BrCl2H2K (space group #44); r²SCAN, static, by perturbation theory; powder-averaged static SHG coefficient: 1.63 pm/V; largest static nonlinear optical coefficient d for parallel polarisations: 2.83 pm/V
NaO3Te (space group #146); r²SCAN, static, by perturbation theory; powder-averaged static SHG coefficient: 35.12 pm/V; largest static nonlinear optical coefficient d for parallel polarisations: 50.21 pm/V
B3Ge2Li2NbO12 (space group #82); r²SCAN, static, by perturbation theory; powder-averaged static SHG coefficient: 2.64 pm/V; largest static nonlinear optical coefficient d for parallel polarisations: 3.61 pm/V
O4SeTe (space group #46); r²SCAN, static, by perturbation theory; powder-averaged static SHG coefficient: 5.63 pm/V; largest static nonlinear optical coefficient d for parallel polarisations: 9.96 pm/V
AsCsF7Sb (space group #1); r²SCAN, static, by perturbation theory; powder-averaged static SHG coefficient: 1.56 pm/V; largest static nonlinear optical coefficient d for parallel polarisations: 3.07 pm/V